Formula & Space group & Theory & Valence-band separation E$_{v1}$ − E$_{v2}$ [eV] \\
\hline
Ag$_{2}$CuVTe$_{4}$ & No. 111 & r²SCAN+rVV10 & 0.05 \\
CsSrTaO$_{4}$ & No. 11 & r2SCAN & 0.04 \\
Sr$_{2}$SiF$_{8}$ & No. 12 & r2SCAN & 0.10 \\
C$_{2}$H$_{5}$N$_{4}$O$_{3}$PZn & No. 15 & r²SCAN+rVV10 & 0.00 \\
C$_{10}$H$_{22}$Br$_{2}$N$_{2}$ & No. 15 & r²SCAN+rVV10 & 0.00 \\
Ba2WO5 & Pnma & r2SCAN & 0.00 \\
Pb$_{2}$VO$_{2}$(SeO$_{3}$)$_{2}$Cl & No. 4 & r2SCAN & 0.00 \\
Bi$_{2}$GeO$_{5}$ & No. 8 & r2SCAN & 0.30 \\
Rb$_{2}$PbTe$_{3}$O$_{12}$ & No. 166 & r2SCAN & 0.00 \\
vacancy-ordered double perovskite Rb$_{2}$PdCl$_{6}$ & No. 225 & r²SCAN+rVV10 & 0.00 \\
orthorhombic Al$_{2}$Mo$_{3}$O$_{12}$ & - & r2SCAN & 0.00 \\
C$_{4}$H$_{5}$O$_{3}$F$_{3}$ & No. 2 & r²SCAN+rVV10 & 0.16 \\
CsRbNa$_{2}$S$_{2}$ & No. 99 & r²SCAN+rVV10 & 0.00 \\
Cs$_{3}$ICl$_{2}$ & No. 164 & r²SCAN+rVV10 & 0.00 \\
C7H19Cl2N3OPtS & Cc & r²SCAN+rVV10 & 0.00 \\
LiP$_{2}$ & No. 14 & r2SCAN & 0.29 \\
NH$_{4}$VO$_{3}$ & No. 57 & r²SCAN+rVV10 & 0.00 \\
CsPr(CO$_{3}$)$_{2}$ & No. 2 & r2SCAN & 0.03 \\
K$_{2}$Ag$_{2}$PbF$_{6}$ & No. 12 & r2SCAN & 0.23 \\
PaO$_{2}$F & No. 156 & r2SCAN & 0.97 \\
Na2BCl5 & Cm & r²SCAN+rVV10 & 0.00 \\
Ba$_{3}$HfNb$_{4}$O$_{15}$ & No. 100 & r2SCAN & 0.00 \\
BaAg$_{2}$GeSe$_{3}$S & No. 8 & r²SCAN+rVV10 & 1.37 \\
Cs2CdSnO4 & I-4 & r2SCAN & 0.13 \\
C$_{14}$H$_{11}$NO$_{3}$S & No. 2 & r²SCAN+rVV10 & 0.32 \\
BiInO$_{3}$ & No. 148 & r2SCAN & 0.00 \\
Rb$_{3}$KAu$_{2}$H$_{6}$ & No. 164 & r2SCAN & 0.00 \\
Li$_{3}$Nd$_{2}$PmSe$_{6}$ & No. 12 & r2SCAN & 0.17 \\
Ba$_{2}$Si & No. 225 & r2SCAN & 0.00 \\
Al3O4F & Cc & r2SCAN & 0.04 \\
K$_{2}$TlRh$_{3}$F$_{12}$ & No. 166 & r2SCAN & 0.13 \\
inverse perovskite Rb$_{3}$AuO & - & r²SCAN+rVV10 & 0.00 \\